First-principles data

Crystal & Symmetry & Case & Theory & Remark & Result \\
\hline
HgNa$_{2}$O$_{2}$ & I4/mmm, tetragonal & dysprosium on the mercury site & r2SCAN with HSE06 band edges & further charges may be stable & N$_{unpaired}$ (excluding 4f, q = +1) 0.00; N$_{unpaired}$ (excluding 4f, q = 0) 1 \\
CaAl4S7 & Pmn21 & Tb on Ca's site & r2SCAN with HSE06 band edges & - & N$_{unpaired}$ (excluding 4f, q = +1) 0.00; N$_{unpaired}$ (excluding 4f, q = 0) 1; N$_{unpaired}$ (excluding 4f, q = -1) 0.00 \\
SmCsSiS$_{4}$ & P2$_{1}$2$_{1}$2$_{1}$, orthorhombic & cobalt on the samarium site & r2SCAN+rVV10 with HSE06 band edges & - & N$_{unpaired}$ (excluding 4f, q = 0) 2; N$_{unpaired}$ (excluding 4f, q = -2) 2 \\
MgGe$_{2}$O$_{5}$ & P-1, triclinic & dysprosium on the magnesium site & r2SCAN with HSE06 band edges & further charges may be stable & N$_{unpaired}$ (excluding 4f, q = +1) 0.00; N$_{unpaired}$ (excluding 4f, q = 0) 1 \\
NdKS$_{2}$ & R-3m, rhombohedral & zirconium on the neodymium site & r2SCAN+rVV10 with HSE06 band edges & further charges may be stable & N$_{unpaired}$ (excluding 4f, q = +1) 0.00; N$_{unpaired}$ (excluding 4f, q = 0) 1 \\